Ca2PtCu3Sn4 (P-4m2) by r²SCAN → unit cell volume 214.3 Å³, number of formula units Z 1, volume per atom 21.43 Å³
ZnAg₂O₄ (Fd3̄m, cubic) by r²SCAN → cell volume V (Z = 8) 692.7 Å³, volume per atom 12.37 Å³